DFT results

* dysprosium platinum bismuth antimonide Dy₂Pt₂BiSb (space group P4̄m2): PBEsol volume of the conventional unit cell (6 atoms) 143.8 Å³
* ordered In₀.₇₅Al₀.₁₂₅Ga₀.₁₂₅Sb (space group Amm2): r2SCAN volume of the conventional unit cell (32 atoms) 1075 Å³
* Sn₂SiGe₂ (space group Cm): PBEsol volume of the conventional unit cell 530.1 Å³, number of formula units Z 4
* Mg-Cu-In compound Mg₄CuIn₃ (space group P4/mmm): r2SCAN volume of the conventional unit cell 166.3 Å³, number of formula units Z 1
* Hg₄Zn₂SSe₅ (space group P3m1): PBEsol volume of the conventional unit cell (Z = 1) 314.2 Å³
* TiTa2Mn (space group P4/mmm): HSE06 volume of the conventional unit cell 63.46 Å³, number of atoms in the cell 4
* nickel tin antimonide Ni₂SnSb (space group P6̄m2): LDA volume of the conventional unit cell (4 atoms) 65.35 Å³
* cubic CsPbF3 (space group Pm-3m): PBE volume of the conventional unit cell 117.8 Å³, number of atoms in the cell 5, volume per atom 23.56 Å³